We ran DFT (PBEsol) on MgCdZn2O4 in I-42m, tetragonal and found that its unit cell volume is 204.4 Å³ and its number of formula units Z is 2.